Simulation summary

At the r2SCAN level, Sc8C3N (space group R-3m) shows an Im ε_inter at ħω = 3 eV of 5.9 and an Im ε_inter at ħω = 5 eV of 7.5.
According to r2SCAN, rhombohedral Sc₄MgPtCu₂ (space group R3̄m, no. 166) has an Im ε_inter at ħω = 3 eV of 8.1 and an Im ε_inter at ħω = 5 eV of 7.6.
According to r²SCAN+rVV10, monoclinic K₂TlTeS (space group P2₁/m, no. 11) has an Im ε_inter at ħω = 3 eV of 3.9 and an Im ε_inter at ħω = 5 eV of 6.7.
According to r2SCAN, monoclinic Ca₃Pt₄In₇ (space group C2/m, no. 12) has an Im ε_inter at ħω = 3 eV of 8.1 and an Im ε_inter at ħω = 5 eV of 5.4.
At the r2SCAN level, tetragonal Zr₃Rh₂Zn (space group P4/mmm, no. 123) shows an Im ε_inter at ħω = 0.5 eV of 55, an Im ε_inter at ħω = 0.75 eV of 57, an Im ε_inter at ħω = 1 eV of 42, an Im ε_inter at ħω = 1.25 eV of 34, an Im ε_inter at ħω = 1.5 eV of 27 and an Im ε_inter at ħω = 2 eV of 19.
According to r2SCAN, orthorhombic Ca₃NiSn₄ (space group Pmmn, no. 59) has an Im ε_inter at ħω = 0.5 eV of 63, an Im ε_inter at ħω = 0.75 eV of 42, an Im ε_inter at ħω = 1 eV of 29, an Im ε_inter at ħω = 1.25 eV of 24, an Im ε_inter at ħω = 1.5 eV of 20 and an Im ε_inter at ħω = 2 eV of 15.
At the r2SCAN level, Sc2Rh5AgB2 (space group P4/mbm) shows an Im ε_inter at ħω = 0.5 eV of 56, an Im ε_inter at ħω = 0.75 eV of 25, an Im ε_inter at ħω = 1 eV of 15, an Im ε_inter at ħω = 1.25 eV of 23, an Im ε_inter at ħω = 1.5 eV of 33 and an Im ε_inter at ħω = 2 eV of 22.
According to r2SCAN, tetragonal Ba₂LuO₄ (space group I4/mmm, no. 139) has an Im ε_inter at ħω = 3 eV of 0.05 and an Im ε_inter at ħω = 5 eV of 0.18.